Simulation summary

| Compound | Space group | Theory | Shear modulus of elasticity [GPa] | Young's modulus of elasticity [GPa] |
|---|---|---|---|---|
| α-VO(SO4) | P4/n, #85 | r2SCAN+U+rVV10 | 57 | 131 |